DFT results

Q: What does PBEsol give for TiSiC$_2$ in No. 156 (remark: without LO-TO splitting)?
A: The maximum zone-center phonon frequency (no LO-TO splitting) is 722 1/cm.

Task: estimate the PBEsol result for YSc$_2$In$_2$N$_5$ in No. 166 (-1.5% biaxial strain in the (0001) plane) (remark: without LO-TO splitting).
Answer: maximum zone-center phonon frequency (no LO-TO splitting) 617 1/cm